| compound | space group | method | absorption cross section per unit volume of a small sphere in water from 400 to 700 nm [μm²/μm³] | absorption cross section per unit volume of a small sphere in water from 700 to 1350 nm [μm²/μm³] |
|---|---|---|---|---|
| La2Rh2In | P4/mbm | r2SCAN | 16 | 4.3 |